Simulation summary

Compound & Space group & Method & Photon energy at which the direct absorption coefficient reaches 1 μm⁻¹ [eV] & Calculated absorption onset relative to the band gap [eV] & Photon energy at which the direct absorption coefficient reaches 10 μm⁻¹ [eV] & 589 nm absorption coefficient due to k-conserving transitions [per μm] & Limiting efficiency of a 0.5-micrometre-thick solar cell based on the direct absorption spectrum [%] \\
\hline
Ba2(CN2)ICl & Cm & r2SCAN+rVV10 shifted to the HSE06 gap & 5.38 & 0.30 & 5.46 & 0.00 & 0.0 \\
CsU2O4F5 & Cmcm & r2SCAN shifted to the HSE06 gap + SOC & 4.80 & 0.43 & 6.19 & 0.00 & 0.0 \\